1. Nd3DyS6 (space group R-3): r²SCAN+rVV10 volume 28 Å³ per atom
2. SnCuTi2 (space group P6_3/mmc, no. 194): DFT (r2SCAN) volume 17 Å³ per atom
3. Ru5V6Nb (space group Cmmm, no. 65): DFT (r2SCAN) volume 14 Å³ per atom
4. Pt2Co (space group P-3m1, no. 164): DFT (r2SCAN) volume 14 Å³ per atom
5. PaKRb2Cl8 (space group P2/m, no. 10): r²SCAN+rVV10 volume 34 Å³ per atom
6. ScTlRb2Br6 (space group R-3, no. 148): r²SCAN+rVV10 volume 36 Å³ per atom
7. C10H8N2O6V2Zn (space group P-1, no. 2): r²SCAN+rVV10 volume 11 Å³ per atom
8. TiHf2Mg2 (space group I4/mmm, no. 139): hybrid DFT (HSE06) volume 22 Å³ per atom
9. Ni5Cu2 (space group Immm): PET-OMat-S (machine-learned potential) volume 11 Å³ per atom
10. CS2 (space group P4_2/mnm, no. 136): r²SCAN+rVV10 volume 26 Å³ per atom
11. Sc2Ge2O7 (space group Fd-3m, no. 227): HSEsol volume 10 Å³ per atom
12. MgCdZnO3 (space group P3m1): MACE-MPA-0 (machine-learned potential) volume 14 Å³ per atom
13. Cd3Cs2S6 (space group C2/c, no. 15): r²SCAN+rVV10 volume 28 Å³ per atom
14. CeBaK2O4 (space group P2/m, no. 10): DFT (r2SCAN) volume 19 Å³ per atom
15. Mg4Pd4GeSb3 (space group P-43m): r²SCAN+rVV10 volume 20 Å³ per atom
16. Sc4Y3LaSb4 (space group I4mm, no. 107): SevenNet-l3i5 (machine-learned potential) volume 27 Å³ per atom